First-principles data

Formula  Space group  Functional  Result
CaF2-type PtIn2  -  GGA-PBEsol  volume of the unit cell (12 atoms) 261.1 Å³
CaZn2N2  P-3m1  r²SCAN  unit-cell volume 61.25 Å³; number of atoms in the cell 5
Hf3SnS8  P2/m, #10  r2SCAN+D3(BJ)  unit cell volume 271.8 Å³; number of atoms in the cell 12
A15 Mo3Si  -  r2SCAN+D3  conventional cell volume (8 atoms) 115.0 Å³